PET-MAD-S 1.6 (machine-learned potential) predicts that YScInN3 (space group Imm2) has a unit cell volume (12 atoms) of 154.7 Å³.
DFT-PBEsol predicts that HgCu₂SbS₄ (space group Fmm2) has a conventional cell volume (Z = 4) of 689.4 Å³.
PBEsol+SOC gives ScPt₂Ag (space group P4/mmm) a conventional cell volume of 65.51 Å³ and a number of formula units Z of 1.
r2SCAN+U predicts that Ag₂FeF₆ (space group P2₁) has a conventional cell volume (18 atoms) of 266.9 Å³ and a volume per atom of 14.83 Å³.
r2SCAN+U+rVV10 gives Ga₂TiF₆ (space group P3̄m1) a cell volume (9 atoms) of 149.8 Å³.
DFT-HSE06 predicts that Si₄Ge₃C (space group P4̄3m) has a unit cell volume (Z = 1) of 144.0 Å³.
DFT-r2SCAN predicts that TlBaSnNbO6 (space group F-43m) has a unit cell volume of 548.4 Å³ and a number of atoms in the cell of 40.
DFT-PBE predicts that rock-salt caesium chloride (space group Fm3̄m) has a volume of the conventional unit cell (8 atoms) of 359.8 Å³.
r2SCAN+rVV10 gives Al₂NbVTe₆ (space group P1̄) a unit cell volume (80 atoms) of 2382 Å³.
DFT-r2SCAN predicts that Ca₃AuN (space group Pnma) has a conventional cell volume (20 atoms) of 443.8 Å³.
DFT-r2SCAN predicts that Si₁₇N₂₁ (space group C2/m) has a unit cell volume (Z = 4) of 1666 Å³ and a volume per atom of 10.96 Å³.
HSE06+D3 predicts that AgCdAlTe₃ (space group Cc) has a unit cell volume of 733.9 Å³, a number of formula units Z of 4 and a volume per atom of 30.58 Å³.
PET-OMAD-S (machine-learned potential) predicts that ordered Si₀.₄Ge₀.₆ (space group C2/m) has a conventional cell volume of 430.5 Å³, a number of atoms in the cell of 20 and a volume per atom of 21.53 Å³.
MACE-MPA-0 (machine-learned potential) predicts that Sc2C (space group I41/amd) has a conventional cell volume of 206.7 Å³ and a number of atoms in the cell of 12.
r2SCAN+rVV10 gives TlPt₂S₃ (space group P3̄m1) a volume of the unit cell of 255.5 Å³ and a number of formula units Z of 2.
DFT-r2SCAN predicts that La₂MgPd₄Sb₃ (space group P4̄m2) has a unit-cell volume (Z = 1) of 223.5 Å³.
DFT-PBEsol gives Co₂Ni₂GaHg₃ (space group Fmmm) a cell volume (Z = 4) of 449.1 Å³ and a volume per atom of 14.04 Å³.
DFT-r2SCAN predicts that Be3GePN5 (space group P21) has a volume of the conventional unit cell of 166.8 Å³ and a number of formula units Z of 2.
DFT-HSE06 predicts that InGa₃P₃As (space group R3m) has a unit cell volume (hexagonal axes) of 535.1 Å³ and a number of formula units Z of 3.
DFT-PBE predicts that ZrSnSi₂O₈ (space group Immm) has a conventional cell volume of 249.5 Å³ and a number of atoms in the cell of 24.
vdW-DF-cx gives AgBiO2 (space group R-3m) a unit-cell volume (hexagonal axes) of 224.8 Å³, a number of formula units Z of 3 and a volume per atom of 18.73 Å³.
MACE-MPA-0 (machine-learned potential) predicts that NaLiTaNbO6 (space group C2) has a cell volume V of 268.9 Å³ and a number of atoms in the cell of 20.
BEEF-vdW predicts that PrLuSe3 (space group Cmcm) has a conventional cell volume (20 atoms) of 541.6 Å³.
DFT-PBEsol predicts that Co2Pd (space group P-62m) has a unit cell volume of 71.89 Å³ and a number of formula units Z of 2.